Calculated properties

## monoclinic GeBiSbTe4 (space group P21/m, No. 11)
rev-vdW-DF2 results
volume of the conventional unit cell: 446.2 Å³
number of formula units Z: 2

## platinum telluride PtTe (space group No. 63)
HSE06 results
volume of the conventional unit cell (Z = 4): 172.4 Å³
volume per atom: 21.55 Å³

## Nb-Ni compound Nb<sub>4</sub>Ni (space group No. 12)
GGA-PBEsol results
volume of the conventional unit cell: 161.1 Å³
number of atoms in the cell: 10

## ScBr3 (space group R-3)
rVV10 results
volume of the conventional unit cell (hexagonal axes): 722.6 Å³
number of atoms in the cell: 24